Simulation summary

r2SCAN meta-GGA predicts that CaYCuGa (No. 216) has a wavelength of the reflectance dip of 720 nm and a reflectance R(λ_dip) of 36 %.
r2SCAN meta-GGA gives ScNb₂Mn₃ (No. 123) (under 8 GPa pressure) (remark: doubtful: the cells may be in different spin or electronic states, so their differences needn't come from the stated change) a cell parameter a of 3.041 Å, a c-axis lattice parameter of 9.199 Å, a D_calc of 7.722 g/cm^3, a mean NN distance of 2.597 Å, a minimum distance from Nb to its nearest neighbors of 2.551 Å and a d_max from Nb to its first coordination shell of 2.642 Å.
r2SCAN meta-GGA predicts that Cu₂Mg(PO₄)₂ (No. 1) has a single-axis rms displacement u_rms (Cu, 0 K) of 0.043 Å, a single-axis rms displacement u_rms (Mg, 0 K) of 0.052 Å, a single-axis rms displacement u_rms (P, 0 K) of 0.039 Å and a single-axis rms displacement u_rms (O, 0 K) of 0.056 Å.
rev-vdW-DF2 predicts that a two-dimensional structure of SrO₄Cl₂ (No. 68) (1-layer-thick film) has a cleavage energy of 0.27 J/m².
DFT (PBEsol) gives K₂PtO₂ (No. 36) (remark: doubtful) a hole eff. mass (directional harmonic avg.) of 2.114 m_0.
r2SCAN meta-GGA gives Ag₂BeSnS₄ (No. 82) a stiffness matrix element C11 of 88.0 GPa, a stiffness matrix element C12 of 58.3 GPa, a stiffness matrix element C13 of 56.8 GPa, a stiffness matrix element C33 of 77.2 GPa, a stiffness matrix element C44 of 23.3 GPa and a stiffness matrix element C66 of 32.9 GPa.
PBEsol+DMFT gives Ti2IrCo (R-3m) a maximum long-time d-shell magnetic moment in the paramagnetic phase of 0.920 μB and a largest equal-time local magnetic moment of any d shell of 1.599 μB.
r2SCAN meta-GGA predicts that Ba₄In₆O₁₃ (No. 45) has a Ba a-axis RMS displacement at 298 K of 0.094 Å, a square root of the b-axis mean-square displacement of Ba at 298 K of 0.079 Å, a r.m.s. amplitude of thermal vibration of Ba along the c-axis at T = 298 K of 0.087 Å, an In a-axis RMS displacement at 298 K of 0.073 Å, a square root of the b-axis mean-square displacement of In at 298 K of 0.080 Å and a r.m.s. amplitude of thermal vibration of In along the c-axis at T = 298 K of 0.072 Å.
r²SCAN+rVV10 gives BaAg₂SiTeSe₃ (No. 1) a stiffness matrix element C44 of 16.8 GPa, a stiffness matrix element C55 of 14.7 GPa, a stiffness matrix element C66 of 17.8 GPa, a stiffness matrix element C14 of -4.2 GPa, a stiffness matrix element C15 of 7.2 GPa and a stiffness matrix element C16 of -7.0 GPa.
r2SCAN meta-GGA predicts that ordered Zr₂Sn₀.₅Si₀.₅ (No. 124) has an imaginary part of the interband dielectric function at 0.5 eV of 45, an imaginary part of the interband dielectric function at 0.75 eV of 39, an imaginary part of the interband dielectric function at 1 eV of 35, an imaginary part of the interband dielectric function at 1.25 eV of 26, an imaginary part of the interband dielectric function at 1.5 eV of 22 and an imaginary part of the interband dielectric function at 2 eV of 18.
r²SCAN + spin-orbit coupling gives Mo₆Mn₆C (No. 227) a local orbital moment on Mo for spin quantisation along the a axis of -0.006 μB.
r2SCAN meta-GGA gives La₅Ir₆In₁₁ (No. 65) a La-5d N(EF) per eV per La atom of 0.43, a La-4f N(EF) per eV per La atom of 0.068, an Ir-5d N(EF) per eV per Ir atom of 0.48, an In-5s N(EF) per eV per In atom of 0.037 and an In-5p N(EF) per eV per In atom of 0.27.
r2SCAN meta-GGA gives Co₈Pt (No. 162) a D_calc of 10.76 g/cm^3, an E_coh of 4.80 eV/atom and a Fermi-level density of states of 0.89 per eV per atom.
HSE06 + spin-orbit coupling predicts that electrons in the conduction band of alpha-Zn₂V₂O₇ has a Seebeck coefficient (1e+18 cm⁻³ doping, 600 K) of -751 uV/K, a Seebeck coefficient (1e+19 cm⁻³ doping, 600 K) of -553 uV/K, a Seebeck coefficient (1e+20 cm⁻³ doping, 600 K) of -354 uV/K and a Seebeck coefficient (1e+21 cm⁻³ doping, 600 K) of -154 uV/K.
r²SCAN with HSE06 band edges gives H at an interstitial site (Hᵢ) in wurtzite-derived Mg₂SbN₃ a (+/0) thermodynamic transition level above the valence band edge of 2.66 eV and a (+/0) thermodynamic transition level below the conduction band edge of 0.04 eV.
HSE06 hybrid DFT gives BaAg₂F₈ (No. 82) a theoretical direct band gap of 3.97 eV and a bandgap calculated with spin–orbit coupling (SOC) of 3.90 eV.